First-principles data

Formula & Space group & Method & Conventional cell volume (Z = 2) [Å³] \\
\hline
LuPaAs2 & P4/nmm & DFT-r2SCAN & 188.3 \\